First-principles data

Task: estimate the r2SCAN meta-GGA result for melilite-type Y2Be2SiO7 (at 300 K).
Answer: median mean free path of heat carriers 70 nm, median vg of heat-carrying phonons 4.3 km s⁻¹ and median lifetime of heat-carrying phonons 14 ps

Q: What does HSE06 hybrid DFT give for ScSe2(001) surface [C2/m, no. 12] (5.2 Å film)?
A: The calculated direct band gap is 2.085 eV.

Task: estimate the r2SCAN meta-GGA result for TiRu3Al2 [P4/mmm, no. 123] (remark: metallic, and in good metals electrons carry most of the heat).
Answer: Pugh's ratio B/G 1.99, speed of longitudinal sound waves 6.75 km s⁻¹, transverse wave speed cT 3.70 km s⁻¹, average speed of sound 4.13 km s⁻¹, Debye temperature (ΘD) 514 K and lower limit of lattice thermal conductivity 1.4 W m⁻¹ K⁻¹

Task: estimate the r²SCAN+rVV10 result for C12H8O2S [P2_1, no. 4].
Answer: average electron effective mass 13.00 m₀

Task: estimate the r²SCAN+U result for La3Fe2O10 [C2/m, no. 12].
Answer: volume dependence of the magnetic moment, ∂ln m/∂ln V 0.28 and modulus of hydrostatic compression 122 GPa

Task: estimate the r2SCAN meta-GGA result for ABW-type CsAlSiO4 (at 300 K).
Answer: median speed of heat-carrying phonons along the highest-κ direction 2.5 km s⁻¹

Q: What does r2SCAN meta-GGA give for TlCrSeO6 [P312]?
A: The net magnetic moment μ is 0.0 μ_B/atom.

Task: estimate the AM05 result for ordered Al0.5Ga0.5N [P3m1, no. 156] (3 + 3 superlattice).
Answer: V/N 11 Å³/atom

Q: What does r2SCAN meta-GGA give for BiGeF5 [P1, no. 1]?
A: The high-frequency dielectric constant is 2.93, the ionic dielectric constant is 12.7, the refractive index n is 1.71, the optical anisotropy Δn is 0.040, the reflectivity below the band gap is 0.069 and the optical polarizability is 10.5 Å³ per formula unit.

Task: estimate the r²SCAN+rVV10 result for HgS [Fddd].
Answer: electric field gradient Vzz at S -13.0 ×10²¹ V/m², EFG asymmetry parameter η at the S site 0.61, magnitude of the S quadrupole coupling constant 21.8 MHz and S NQR frequency ν_NQR (highest line) 11.5 MHz

Task: estimate the r²SCAN+U result for AgNi3Fe2O4(BO3)2(010) surface [P2_1/c, no. 14] (remark: may be polar).
Answer: surface energy 1.1 J m-2

Task: estimate the r²SCAN + SOC result for AgSnSbS4 [Imma, no. 74] (remark: The undoped crystal's own electrons and holes change the coefficient by 10 μV/K or more up to 10²⁰ per cm³ at 300 K, up to 10²⁰ at 600 K and up to 10²¹ at 900 K, and the second set's often at heavier doping and lower temperature too. Those values, of which some even have their sign reversed, hang on the gap, and on giving electrons and holes the same relaxation time. r2SCAN usually makes a gap too narrow. HSE06 gives these bands a gap of 0.43 eV).
Answer: undoped a-axis Seebeck coefficient at room temperature -128 μV K⁻¹, undoped a-axis Seebeck coefficient at 600 K -102 μV K⁻¹, undoped a-axis Seebeck coefficient at 900 K -94 μV K⁻¹, intrinsic Seebeck coefficient along the b axis at room temperature -85 μV K⁻¹, intrinsic Seebeck coefficient along the b axis at 600 K -62 μV K⁻¹ and intrinsic Seebeck coefficient along the b axis at 900 K -59 μV K⁻¹